Simulation summary

DFT (r2SCAN) run on cubic Cu4HfTe4 in P-43m finished: optical dielectric constant calculated with r2SCAN = 9.54
DFT (r2SCAN) run on tetragonal TlAgZn2S4 in I-42m finished: optical dielectric constant calculated with r2SCAN = 7.52
DFT (r2SCAN) run on cubic TiGeNOF9 in P213 finished: optical dielectric constant calculated with r2SCAN = 2.22
DFT (r2SCAN) run on monoclinic ordered Hg0.5Zn0.5BeTe2 in Pc finished: optical dielectric constant calculated with r2SCAN = 8.22
DFT (r2SCAN) run on orthorhombic LiB6C in Amm2 finished: optical dielectric constant calculated with r2SCAN = 7.10
DFT (r2SCAN) run on ScInO3 in R-3 finished: optical dielectric constant calculated with r2SCAN = 4.32
DFT (r2SCAN) run on defect chalcopyrite HgGa2Se4 finished: optical dielectric constant calculated with r2SCAN = 7.60
DFT (r2SCAN) run on monoclinic ordered BeSiAs0.5P1.5 in C2 finished: optical dielectric constant calculated with r2SCAN = 8.95
DFT (r2SCAN) run on cubic ordered MgSe0.75S0.25 in P-43m finished: optical dielectric constant calculated with r2SCAN = 4.13
DFT (r2SCAN) run on GaVO4 in I-4 finished: optical dielectric constant calculated with r2SCAN = 2.80
DFT (r2SCAN) run on cubic Zr3SnO8 in P-43m finished: optical dielectric constant calculated with r2SCAN = 5.00
DFT (r2SCAN) run on HgZn2Se3 in Cc finished: optical dielectric constant calculated with r2SCAN = 7.80
DFT (r2SCAN) run on orthorhombic CdSc2O4 in Pnma finished: optical dielectric constant calculated with r2SCAN = 4.48
DFT (r2SCAN) run on RbBaSnNbO6 in P63mc finished: optical dielectric constant calculated with r2SCAN = 4.10
DFT (r2SCAN) run on cubic Ag3VSe4 in P-43m finished: optical dielectric constant calculated with r2SCAN = 6.25
DFT (r2SCAN) run on tetragonal Cu2InBSe4 in I-4 finished: optical dielectric constant calculated with r2SCAN = 9.34
DFT (r2SCAN) run on trigonal BeGe3N3F5 in P-31m finished: optical dielectric constant calculated with r2SCAN = 2.86
DFT (r2SCAN) run on tetragonal BiCdO2Br in I4mm finished: optical dielectric constant calculated with r2SCAN = 5.27
DFT (r2SCAN) run on GaAlSb2 in I-42d finished: optical dielectric constant calculated with r2SCAN = 12.19